Computed values

| formula | space group | system | theory | result |
|---|---|---|---|---|
| aluminum molybdenum oxide (Al2MoO6) | P42/mnm | (1 0 0) face, 4.5 Å thick film | r2SCAN | valence band maximum below the vacuum level 7.73 eV |
| Mg4Ag3Bi | R-3m | - | r2SCAN | Bi-site Vzz 27.7 ×10²¹ V/m²; Bi quadrupolar asymmetry parameter ηQ 0.00; Bi quadrupolar coupling magnitude 283 MHz; highest nuclear quadrupole resonance frequency of bismuth 47.1 MHz |
| intermetallic La2Rh4Zn3 | Cmce | - | r2SCAN | La-site Vzz 4.77 ×10²¹ V/m²; La quadrupolar asymmetry parameter ηQ 0.11; La quadrupolar coupling magnitude 23.7 MHz; highest nuclear quadrupole resonance frequency of lanthanum 5.08 MHz |
| intermetallic CoNi2Pd | P4/mmm | under biaxial strain of -1% in the (001) plane | WC | average DOS within approximately ±0.2 eV of the Fermi level 1.048 states/eV per atom; average electron speed at the Fermi level 3.318 10⁵ m/s; degree of spin polarisation around EF -65.51 %; maximum spin magnetic moment on a single atom 1.848 μB |
| Rb5SiO4(OH) | C2/m | - | r2SCAN | elastic constant C11 59.4 GPa; elastic constant C12 20.8 GPa; elastic constant C13 23.8 GPa; elastic constant C22 49.4 GPa; elastic constant C23 24.9 GPa; elastic constant C33 57.0 GPa |
| C14 Laves phase ThMn2 | - | - | r2SCAN | interband contribution to ε2 at 0.5 eV 90; interband contribution to ε2 at 0.75 eV 72; interband contribution to ε2 at 1 eV 54; interband contribution to ε2 at 1.25 eV 46; interband contribution to ε2 at 1.5 eV 39; interband contribution to ε2 at 2 eV 26 |
| BaAl(BO3)F2 (BABF) | P-62c | (10-10) face, terminated by a half layer of Ba over O | r2SCAN | height of occupied surface states above the valence-band maximum (VBM) 1.08 eV; isotropic part of the surface stress tensor (positive for tension) 0.1 N/m |
| aluminum titanium nitride (AlTi7N8) | Fm-3m | - | r2SCAN | Al-site Vzz 0.00 ×10²¹ V/m² |